Simulation summary

Task: estimate the DFT (r2SCAN) result for YGaTe (P-3m1).
Answer: mass density 5.36 g/cm^3, atomisation energy per atom 4.09 eV per atom and N(EF) 0.197 per eV per atom

Q: What does r2SCAN+D4 give for NbI3 (Pmmn)?
A: The atomic volume is 37.2 Å3/atom.

Q: What does DFT (PBEsol) give for CdMg2Bi2 (P-3m1)?
A: The mass density is 6.824 g/cm^3, the mean NN distance is 2.982 angstrom, the lattice parameter a is 4.680 angstrom, the cell length c is 7.428 angstrom and the average Cd-site bond length (6 nearest neighbors) is 3.156 angstrom.

Q: What does r2SCANh give for Ac2ThN2H4 (I-4m2)?
A: The magnetic moment per atom is 0.00 Bohr magnetons per atom.

Task: estimate the DFT (r2SCAN) result for Nb2W5Co6 (R3m).
Answer: mass density 14.00 g/cm^3, formation energy ΔEcp relative to the most competing phases 72 meV atom⁻¹, atomisation energy per atom 6.20 eV per atom and N(EF) 0.70 per eV per atom

Q: What does DFT (PBEsol) give for HfZrCN (P3m1)?
A: The atomic volume is 12.1 Å3/atom.

Q: What does DFT (PBEsol) give for GaYN2 (P-4m2)?
A: The single-crystal elastic constant C13 is 119.7 GPa, the single-crystal elastic constant C33 is 171.6 GPa, the single-crystal elastic constant C44 is 27.05 GPa, the νH is 0.390, the speed of sound (longitudinal, polycrystalline) is 5.817 km/s and the polycrystalline transverse sound velocity is 2.474 km/s.

Q: What does r2SCAN+rVV10 give for PdSeS (Cm)?
A: The ΔEf is -0.28 eV per atom.

Task: estimate the DFT (PBE) result for TiWP2 (P-6m2).
Answer: ΔEf -0.83 eV per atom

Task: estimate the r2SCAN+rVV10 result for SrHI (Pnma).
Answer: mass density 4.45 g/cm^3 and atomisation energy per atom 3.25 eV per atom
Experimentally, SrHI (PbClF type, P4/nmm) has a density of 4.43 g/cm³ (298 K).

Q: What does DFT (PBE) give for Bi4O4TeSe (Cmmm) (remark: doubtful: the gap is so narrow that the bands may be crossed or inverted)?
A: The calculated band gap is 0.12 eV.

Q: What does DFT (r2SCAN) give for Co2Mn2OS3 (C2)?
A: The FM stabilisation energy against the most favourable competing order is -260 meV per magnetic atom.

Q: What does Boltzmann equation in r2SCAN+U give for ZnNiF6 (R-3)?
A: The orientationally averaged κ_lat at 300 K from r2SCAN is 6.47 W m⁻¹ K⁻¹.

Q: What does DFT (r2SCAN) give for Ta3MoC2 (P3m1)?
A: The calculated band gap is 0.00 eV.

Task: estimate the PBEsol, Reuss's bound at 300 K result for PrOsIrB2 (Fdd2).
Answer: Reuss-averaged bulk modulus at 300 K (PBEsol) 200 GPa

Q: What does DFT (r2SCAN) give for HfSiC2 (P3m1) (-1.6% strain applied along the [1-100] axis)?
A: The directionally averaged hole effective mass (harmonic mean) is 0.663 m0.